CrCoS2 (P-4m2, tetragonal) by r2SCAN+rVV10 → G-modulus 23.3 GPa, Young modulus 57.3 GPa, Poisson's ratio (μ) 0.23, D_calc 4.06 g/cm³, bulk modulus (K) 28.2 GPa, universal anisotropy index A^U 3.3
Ga2AgRh4Fe (P4/mmm, tetragonal) by r2SCAN + SOC → magneto-crystalline anisotropy energy density K_MCA -0.97 MJ/m³, MAE -0.68 meV per magnetic atom, spin-only magnetisation 0.50 T
ReUC2 (Pnma, orthorhombic) by r2SCAN → magnetic moment 0.3 μB per atom
Bi4P2S3 (P-3m1, trigonal) by r2SCAN+D3(BJ) → average volume per atom 25 Å3/atom
AlBi3Si6O18 (P3, trigonal) by r2SCANh → calculated electronic band gap 5.2 eV
InZn3Sc2 (Fmmm, orthorhombic) by r2SCAN → calculated electronic band gap 0.0 eV
SnNi6Hf (P4/mmm, tetragonal) by r2SCAN → second-order elastic constant C11 286 GPa, second-order elastic constant C12 143 GPa, second-order elastic constant C13 150 GPa, second-order elastic constant C33 276 GPa, second-order elastic constant C44 120 GPa, second-order elastic constant C66 113 GPa
UKRb2F6 (P2_1/c, monoclinic) by r2SCAN+U shifted to the HSE06 gap → calculated absorption onset energy minus bandgap 1.91 eV, photon energy at which the direct absorption coefficient reaches 10 μm⁻¹ 3.75 eV, α_direct at λ = 589 nm 0.0088 per μm, η_max of an ideal 0.5 μm thick solar cell (direct transitions only) 1.0 %
CeBaK2S4 (Imma, orthorhombic) by r2SCAN+rVV10 → conduction-band density-of-states effective mass 26 m_e, effective density of states in the conduction band at 300 K 3.3e+21 cm⁻³, energy difference between the first and second conduction bands 0.00 eV, hole mass 1.3 m_e, m*_DOS,h 1.1 m_e, Nv at 300 K 3.1e+19 cm⁻³
Ga5Ag (P4/mmm, tetragonal) by r2SCAN → free-carrier plasma energy without interband screening 10.37 eV, lowest of the three principal unscreened plasma energies 8.36 eV, lowest plasmon energy ħω_pl 13.61 eV, Q_LSP (−ε′/ε″) at 633 nm 2.0, absorptance averaged over the solar spectrum in the opaque limit 10 %, visible transmittance T_vis at a film thickness of 10 nm 9 %
Al3GaLa3 (C2/m, monoclinic) by r2SCAN → orbital-resolved DOS at EF for La 5d (eV⁻¹ per La atom) 0.72, orbital-resolved DOS at EF for La 4f (eV⁻¹ per La atom) 0.057, orbital-resolved DOS at EF for Ga 4s (eV⁻¹ per Ga atom) 0.019, orbital-resolved DOS at EF for Ga 4p (eV⁻¹ per Ga atom) 0.15, orbital-resolved DOS at EF for Al 3p (eV⁻¹ per Al atom) 0.26
Fe2TlLiBr8 (C2/m, monoclinic) by HSE06 → calculated Eg (direct) 2.79 eV, calculated band gap with SOC 2.65 eV